DFT results

Task: estimate the r2SCAN result for a (110) slab of cubic Zn4B6O12Te (I-43m) (terminated by half a layer of B over 2 O).
Answer: energy of filled surface states above the top of the valence band 0.46 eV, bulk CBM minus lowest unoccupied surface-state energy 0.92 eV and average surface stress (fxx + fyy)/2 (positive in tension) 0.4 N/m